Compound & Space group & System & Theory & Result \\
\hline
Rb$_4$SrBr$_6$ & R$\bar{3}$c & - & r²SCAN+rVV10 & ΔE$_{hull}$ 10 meV per atom; energy of cohesion 3.39 eV per atom; density 3.63 g cm⁻³ \\
RuPt$_{15}$B$_{16}$ & Cm & dilute Ru dopant & DFT-r2SCAN & dopant heat of solution ΔH$_{sol}$ 0.29 eV; E$_{sol}$(dopant) at the solubility limit 1.22 eV; dopant relaxation volume -1.4 Å3; vacancy–solute binding energy E$_b$ -0.01 eV \\